Computed values

With PET-OMAD-S (machine-learned potential), we obtain for CaMg3O4 in Pmmm a volume of the unit cell of 84.08 Å³ and a number of atoms in the cell of 8.
With r2SCAN, we obtain for AcCaH2P in Cmcm a volume of the unit cell of 378.4 Å³ and a number of formula units Z of 4.
Calculations on AgCuF8Ti in P3m1 with PBEsol (remark: doubtful) yield a volume of the unit cell of 140.6 Å³ and a number of formula units Z of 1.
With HSE06, we obtain for As3CdGeIn2Sb in Cm a volume of the unit cell (Z = 2) of 452.4 Å³ and a volume per atom of 28.28 Å³.
Calculations on GeSc2Te4 in I-4m2 with PBE yield a volume of the unit cell of 409.3 Å³, a number of atoms in the cell of 14 and a volume per atom of 29.23 Å³.
With rMS-RPBEl, we obtain for Mg3ScY2 in P4/mmm a volume of the unit cell (6 atoms) of 160.9 Å³.
With PET-MAD-S 1.6 (machine-learned potential), we obtain for Li2TaNbO6 in R3 a volume of the unit cell (hexagonal axes) of 315.0 Å³ and a number of atoms in the cell of 30.
With LDA, we obtain for NTiW in P31m a volume of the unit cell of 104.7 Å³, a number of atoms in the cell of 9 and a volume per atom of 11.63 Å³.
Calculations on Cs4HgS2 in P3m1 with r²SCAN+rVV10 yield a volume of the unit cell of 314.8 Å³ and a number of atoms in the cell of 7.
Calculations on CoMn2Ni in P4/mmm with MEAM (force field) (remark: doubtful: it relaxed to a cell whose proportions differ from the given one's by over 8%) yield a volume of the unit cell of 45.94 Å³ and a number of atoms in the cell of 4.
Calculations on CoCr2MnP2 in P2_1/m with r2SCAN yield a volume of the unit cell (Z = 2) of 140.9 Å³ and a volume per atom of 11.74 Å³.
With r2SCAN, we obtain for AgCaCl4Cu in P4_2/mnm a volume of the unit cell of 667.8 Å³ and a number of formula units Z of 4.